Calculations on Mg2Ir2In (Immm, no. 71) with r2SCAN yield an ε1 at 633 nm of -1.4 and an imaginary part of the dielectric function at 633 nm of 21.